Simulation summary

According to r2SCAN+U, Cr<sub>2</sub>Sb<sub>2</sub>O<sub>11</sub> in R-3m has a bulk modulus of 39 GPa.